Task: estimate the r2SCAN with spin–orbit coupling result for RbHgF<sub>2</sub> [Pm].
Answer: valence spin splitting 0.00 meV, valence spin splitting coefficient α 0.09 eV Å, conduction spin splitting 0.00 meV and conduction spin splitting coefficient α 0.09 eV Å

Q: What does r2SCAN give for Ni<sub>6</sub>InP [R-3m]?
A: The log moment slope with log volume is 11.3 and the hydrostatic bulk modulus is 179 GPa.

Q: What does r2SCAN give for CaHfAu<sub>2</sub> [P4/mmm]?
A: The electrons per atom (filled shells, Hf 5d) is 3.2, the band centre from the Fermi level (filled shells, Hf 5d) is -3.11 eV, the electrons per atom (filled shells, Au 5d) is 9.6 and the band centre from the Fermi level (filled shells, Au 5d) is -5.29 eV.

Q: What does r2SCAN+U+rVV10 give for Cs<sub>4</sub>FeSbCl<sub>12</sub> [P4/mmm]?
A: The gap slope with pressure is -55.0 meV/GPa, the calculated gap slope with log volume is 0.80 eV, the log moment slope with log volume is 0.02 and the hydrostatic bulk modulus is 14.6 GPa.

Q: What does r2SCAN with HSE06 band edges give for V<sub>Pd</sub> in Ti<sub>2</sub>Pd<sub>2</sub>AlSb [I-42d] (remark: further charges may be stable)?
A: The zero phonon line (electron capture at charge +1) is 0.66 eV, the relaxation energy (electron capture at charge +1) is 0.09 eV, the emission peak if radiative (electron capture at charge +1) is 0.58 eV and the emission width at 300 K (electron capture at charge +1) is 0.16 eV.

Task: estimate the r2SCAN result for Cr<sub>7</sub>RhN<sub>16</sub> [P-6m2].
Answer: largest atomic moment 1.43 μB, magnetisation 0.11 T and size of the spin polarisation at Fermi level 32 %

Q: What does r2SCAN give for MgIr<sub>2</sub>O<sub>6</sub> [P4<sub>2</sub>/mnm]?
A: The mean phonon frequency is 418 cm-1, the Debye temperature of the mean phonon frequency is 801 K, the widest phonon gap is 76 cm-1, the zero point energy is 77.7 meV/atom and the isochoric specific heat at 298 K is 0.314 J/(g K).

Task: estimate the r2SCAN result for PdO2 [P42/mnm] (remark: the magnetic order is undecided).
Answer: magnetic moment 0.05 μB/atom

Q: What does r2SCAN+rVV10 give for Y3SiTe2 [Immm]?
A: The electrons per atom (filled shells, Te 5p) is 4.5 and the band centre from the Fermi level (filled shells, Te 5p) is -4.18 eV.

Q: What does r2SCAN with HSE06 band edges give for Al<sub>Sn</sub> in Be<sub>2</sub>Sn<sub>2</sub>As<sub>3</sub>P [C2] (Δμ at the growth limit of lowest defect ΔH<sub>f</sub>)?
A: The formation energy with Fermi level in mid gap is 0.16 eV.

Q: What does r2SCAN+rVV10 give for BaCa4Te5 [C2/m]?
A: The elastic constant (C44) is 21.8 GPa, the elastic constant (C55) is 27.5 GPa, the elastic constant (C66) is 34.6 GPa, the elastic constant (C15) is -4.0 GPa, the elastic constant (C25) is -8.0 GPa and the elastic constant (C35) is 11.1 GPa.

Task: estimate the PBEsol result for Al substituting for Sn in SnSi2As4 [P-42m] (1 in 4).
Answer: density of states within about 0.4 eV of the Fermi level 0.244 states/eV per atom

Task: estimate the PET-OMat-S (machine-learned potential) result for Ca<sub>4</sub>MgIn<sub>3</sub> [R-3m].
Answer: lowest optical phonon at the zone centre (negative if imaginary) 50.29 cm⁻¹

Task: estimate the r2SCAN result for La<sub>2</sub>MgPtO<sub>6</sub> [R-3].
Answer: calculated band gap 2.69 eV

Task: estimate the HSE06 result for PuH<sub>2</sub>Br<sub>6</sub> [C2/c].
Answer: calculated least direct gap 1.62 eV

Task: estimate the r2SCAN result for SrMgPt<sub>2</sub>Al<sub>2</sub> [P-3m1].
Answer: nearest neighbours (Pt–Al) 2.54 Å, nearest neighbours (Mg–Al) 2.84 Å and nearest neighbours (Sr–Pt) 3.44 Å

Task: estimate the r2SCAN result for Mg<sub>5</sub>Al [P1].
Answer: bulk modulus 44 GPa

Task: estimate the r2SCAN result for NdPdSb [P6<sub>3</sub>/mmc].
Answer: field gradient Vzz (Pd) 11.3 ×10²¹ V/m², field gradient's asymmetry (Pd) 0.00, quadrupole coupling size (Pd) 180 MHz, highest NQR line (Pd) 53.9 MHz, field gradient Vzz (Sb) -7.71 ×10²¹ V/m² and field gradient's asymmetry (Sb) 0.00

Task: estimate the r2SCAN with HSE06 band edges result for Si<sub>Ga</sub> in MgGa<sub>2</sub>SiN<sub>4</sub> [I-42m] (Δμ at the growth limit of lowest defect ΔH<sub>f</sub>).
Answer: formation energy with Fermi level at valence band top (charge +1) -2.36 eV and formation energy with Fermi level at valence band top (charge 0) 1.78 eV

Task: estimate the r2SCAN with HSE06 band edges result for antisite vanadium on the Ga sublattice in GaVO<sub>4</sub> [Cmcm] (Δμ at the growth limit of lowest defect ΔH<sub>f</sub>).
Answer: formation energy with Fermi level at valence band top (charge +2) -3.35 eV, formation energy with Fermi level at valence band top (charge +1) -2.14 eV and formation energy with Fermi level at valence band top (charge -1) 4.01 eV

Q: What does r2SCAN+rVV10 give for Cs<sub>2</sub>CoPt<sub>2</sub>Se<sub>4</sub> [Fmmm]?
A: The distance to the next valence band of its spin is 0.16 eV.

Q: What does r2SCAN+U give for Rb2FeF5 [Pnma] (at 300 K)?
A: The lattice thermal conductivity within one 100 nm grain (a) is 0.68 W/(m K), the lattice thermal conductivity within one 100 nm grain (b) is 1.1 W/(m K) and the lattice thermal conductivity within one 100 nm grain (c) is 0.57 W/(m K).

Task: estimate the HSE06 result for Y<sub>2</sub>Al [I4/mcm] (remark: doubtful: it includes the strain energy of another functional's geometry).
Answer: formation energy -0.31 eV/atom

Q: What does rVV10 give for Ga<sub>3</sub>AlSb<sub>3</sub>As [Pm] (remark: doubtful: it includes the strain energy of another functional's geometry)?
A: The formation energy is -0.16 eV/atom.

Q: What does r2SCAN give for Sb-121 Mossbauer data on Ti<sub>5</sub>Sb<sub>3</sub>P [P6<sub>3</sub>/mcm]?
A: The isomer shift against InSb (Sb) is 1.76 mm/s, the quadrupole coupling (Sb) is -5.91 mm/s, the field gradient Vzz (Sb) is 13.5 ×10²¹ V/m² and the field gradient's asymmetry (Sb) is 0.75.

Task: estimate the HSE06 result for the (1110) surface of CdBe<sub>4</sub>Te<sub>5</sub> [I-4m2] (outermost layer Te, subsurface CdBe<sub>4</sub>Te<sub>3</sub>, from the bulk band edges).
Answer: surface electron affinity 2.94 eV

Task: estimate the HSE06 result for Al<sub>Sn</sub> in Ag<sub>2</sub>SnTeSe<sub>2</sub> [Cmc2<sub>1</sub>].
Answer: transition level above valence band (0/-1) 0.07 eV and transition level below conduction band (0/-1) 0.68 eV

Q: What does PBEsol give for Sr<sub>2</sub>Nb<sub>8</sub>O<sub>11</sub> [I4/mmm]?
A: The magnetic moment is 0.00 μB/atom.

Task: estimate the PBEsol result for Rb<sub>2</sub>K<sub>2</sub>Zn<sub>2</sub>SnSi [Amm2].
Answer: formation energy -0.08 eV/atom

Q: What does r2SCAN give for Sr2Ti2Sb2OF2 [I4/mmm]?
A: The log moment slope with log volume is 1.41 and the hydrostatic bulk modulus is 68.2 GPa.

Task: estimate the r2SCAN result for Cs<sub>3</sub>PaF<sub>8</sub> [I4/mmm].
Answer: hole mass (in the ab plane) 26 m_e

Task: estimate the r2SCAN+rVV10 result for CuTa<sub>2</sub>S<sub>4</sub> [P3m1].
Answer: states at Fermi level with spin-orbit coupling 0.30 per eV per atom and cohesive energy with spin-orbit coupling 5.65 eV/atom